First-principles data

1. Ti8Ru3Cu5 (space group P4mm): HSE cell volume V (16 atoms) 231.2 Å³
2. Hg$_{8}$Zn$_{3}$FeTe$_{12}$ (space group P1): r2SCANh cell volume V 787.2 Å³, number of formula units Z 1
3. TaSnSe$_{2}$ (space group P$\bar{6}$m2): HISS cell volume V 92.58 Å³, number of formula units Z 1, volume per atom 23.15 Å³
4. Rb$_{3}$SrCr$_{2}$Cl$_{9}$ (space group P$\bar{3}$m1): r2SCAN+U+rVV10 cell volume V (Z = 1) 411.6 Å³